Simulation summary

At the r2SCAN level, the (0001) surface of Ni3Cu in P-6m2 (ending in Ni over Ni and Ni and, on the other side, ending in Cu over Ni) shows a surface energy averaged over both terminations of 1.80 J m-2 and an average isotropic surface stress (positive = tensile) of 2.0 N/m. At the r2SCAN level, the (0001) Zr3Ru3Ge2Si surface in P-62m, #189 (terminated by Zr3Si over Ru3Ge2 and, on the other side, terminated by Ru3Ge2 over Zr3Si) shows a surface energy averaged over both terminations of 2.55 J m-2 and an average isotropic surface stress (positive = tensile) of 1.7 N/m. According to r2SCAN, the (201) SnNb5Se8 surface in C2/m, #12 (terminated by Sn over Se and, on the other side, terminated by Se over Se and Nb) has a surface energy averaged over both terminations of 0.74 J m-2 and an average isotropic surface stress (positive = tensile) of 0.8 N/m. According to r2SCAN, the (001) Mg4InSn5 surface in P4/mmm, #123 (terminated by Sn over Mg, Sn, Mg, Sn, Mg, Sn and Mg and, on the other side, terminated by In over Sn) has a surface energy averaged over both terminations of 0.28 J m-2 and an average isotropic surface stress (positive = tensile) of 0.6 N/m. At the r2SCAN level, the (100) Sr2Rh4Sn3Sb surface in P-4m2, #115 (terminated by SrRh2SnSb over SrRh2Sn2 and, on the other side, terminated by SrRh2Sn2 over SrRh2SnSb) shows a surface energy averaged over both terminations of 0.99 J m-2 and an average isotropic surface stress (positive = tensile) of 1.4 N/m. At the r2SCAN level, the (101) Mn5SiB2 surface in I4/mcm, #140 (terminated by Mn over Si and, on the other side, terminated by B over Mn) shows a surface energy averaged over both terminations of 2.44 J m-2 and an average isotropic surface stress (positive = tensile) of 0.9 N/m. According to r2SCAN, the (0001) surface of Y3Mg3Ir2Pt in P-62m (ending in Mg3Ir2 over Y3Pt and, on the other side, ending in Y3Pt over Mg3Ir2) has a surface energy averaged over both terminations of 1.33 J m-2 and an average isotropic surface stress (positive = tensile) of 1.1 N/m. According to r²SCAN+rVV10, the (010) ordered Mg0.5Cd0.5Te surface in Pmn21, #31 (terminated by CdTe over CdTe and, on the other side, terminated by MgTe over MgTe) has a surface energy averaged over both terminations of 0.38 J m-2, an ESS − EV (filled surface states) of 0.12 eV and an average isotropic surface stress (positive = tensile) of 0.2 N/m. At the r2SCAN level, the (110) filled skutterudite UFe4P12 surface (terminated by a half-occupied layer of P over Fe2P2 and, on the other side, terminated by a half-occupied layer of P over P) shows a surface energy averaged over both terminations of 1.82 J m-2, an ESS − EV (filled surface states) of 0.13 eV, an offset of the empty surface band minimum below the bulk CBM of 0.11 eV and an average isotropic surface stress (positive = tensile) of -0.2 N/m. According to r2SCAN, the (100) Sc5NiCu4 surface in P4/mmm, #123 (terminated by 5 Sc over NiCu4 and, on the other side, terminated by NiCu4 over 5 Sc) has a surface energy averaged over both terminations of 1.75 J m-2 and an average isotropic surface stress (positive = tensile) of 1.0 N/m. At the r2SCAN level, the (100) NiGaGe surface in F-43m, #216 (terminated by Ni over GaGe and, on the other side, terminated by GaGe over Ni) shows a surface energy averaged over both terminations of 1.57 J m-2 and an average isotropic surface stress (positive = tensile) of 0.3 N/m. According to r²SCAN+rVV10, the (010) Mg3Se2S surface in Cc, #9 (terminated by Mg2Se2 over Mg2SeS and, on the other side, terminated by Mg2SeS over Mg2SeS) has a surface energy averaged over both terminations of 0.67 J m-2 and an average isotropic surface stress (positive = tensile) of 0.1 N/m. According to r2SCAN, the (0001) Hf2RhAl3 surface in R-3m, #166 (terminated by 3 Al over Hf and, on the other side, terminated by Hf over Rh) has a surface energy averaged over both terminations of 2.15 J m-2 and an average isotropic surface stress (positive = tensile) of 2.3 N/m. According to r2SCAN, the (100) Ti7TaN8 surface in Fm-3m, #225 (terminated by Ti4N4 over Ti3TaN4 and, on the other side, terminated by Ti3TaN4 over Ti4N4) has a surface energy averaged over both terminations of 1.50 J m-2 and an average isotropic surface stress (positive = tensile) of 4.0 N/m. At the r2SCAN level, the (310) Ba3Bi4O12 surface in Im-3m, #229 (terminated by 2 O over O and, on the other side, terminated by 2 O over Ba2Bi2O2) shows a surface energy averaged over both terminations of 0.80 J m-2 and an average isotropic surface stress (positive = tensile) of 0.8 N/m. According to r2SCAN, the (111) Heusler Ru2MnSi surface (terminated by Ru over Si and, on the other side, terminated by Mn over Ru) has a surface energy averaged over both terminations of 2.73 J m-2 and an average isotropic surface stress (positive = tensile) of 4.1 N/m. According to r2SCAN, the (001) AgPdGaO4 surface in Imma, #74 (terminated by a half-occupied layer of Ag over 2 O) has a surface energy averaged over both terminations of 1.11 J m-2 and an average isotropic surface stress (positive = tensile) of 0.4 N/m. According to r2SCAN, the (10-11) Zr2CO surface in R3m, #160 (terminated by Zr over O and, on the other side, terminated by Zr over C) has a surface energy averaged over both terminations of 2.14 J m-2 and an average isotropic surface stress (positive = tensile) of 1.6 N/m. At the r2SCAN level, the (100) Fe7Sn8 surface in P2/m, #10 (terminated by Sn over Fe and, on the other side, terminated by Fe over Sn) shows a surface energy averaged over both terminations of 0.94 J m-2 and an average isotropic surface stress (positive = tensile) of 1.0 N/m. According to r2SCAN, the (10-10) YMgAl surface in P-62m, #189 (terminated by Al over Y and, on the other side, terminated by Mg over YMgAl) has a surface energy averaged over both terminations of 1.30 J m-2 and an average isotropic surface stress (positive = tensile) of 0.6 N/m. At the r2SCAN level, the (110) surface of Nd3S4 in I-43d (ending in Nd over S and, on the other side, ending in S over Nd) shows a surface energy averaged over both terminations of 0.83 J m-2 and an average isotropic surface stress (positive = tensile) of 0.0 N/m. At the r2SCAN level, the (100) surface of Zr6AuBi in Pm-3 (ending in Zr over Zr2Au and, on the other side, ending in Zr2Bi over Zr) shows a surface energy averaged over both terminations of 1.58 J m-2 and an average isotropic surface stress (positive = tensile) of 1.9 N/m. According to r²SCAN+rVV10, the (001) surface of In2Te5(I) in Cc (ending in Te over Te and In) has a surface energy averaged over both terminations of 0.16 J m-2, a cleavage energy per unit area of 19.9 meV Å⁻² and an average isotropic surface stress (positive = tensile) of 0.0 N/m. At the r2SCAN level, the (011) LiNb10O18 surface in P21/c, #14 (terminated by NbO4 over Nb and, on the other side, terminated by Li2O2 over NbO4) shows a surface energy averaged over both terminations of 1.00 J m-2 and an average isotropic surface stress (positive = tensile) of 0.1 N/m.